Calculated properties

Formula, Symmetry, Theory, Result
BaKSb, F-43m, DFT-HSE06, volume of the conventional unit cell (Z = 4) 559.7 Å³; volume per atom 46.64 Å³
Ti3N, R-3c, DFT-r2SCAN, "unit cell volume (hexagonal axes, Z = 6) 330.3 Å³"